Simulation summary

We ran DFT (r2SCAN) on ZrNb2Si (Cmcm, orthorhombic) and found that its unit cell volume is 293.9 Å³ and its number of formula units Z is 4.
When Li3CoO3 (P1) is calculated with DFT (r2SCAN), the unit cell volume (Z = 2) is 110.6 Å³ and the volume per atom is 7.900 Å³.
We ran hybrid DFT (HSE06) on NaTaF6 (Fm-3m, cubic) and found that its unit cell volume (32 atoms) is 595.0 Å³.
We ran DFT-PBEsol on Ba2SnTe4 (I4/mmm, tetragonal) and found that its unit cell volume (Z = 2) is 546.2 Å³ and its volume per atom is 39.01 Å³.